Simulation summary

compound  symmetry  case  method  result
2H-WSe₂  P6₃/mmc, #194  N–Nb defect pair (N_Se–Nb_W)  HSE06  net spin moment (charge 0) 0 μB; net spin moment (charge -1) 1 μB; net spin moment (charge -2) 0 μB
Rb3TlPu2Se6  C2/m  -  r2SCAN+rVV10  magnetic moment 0.67 μB/atom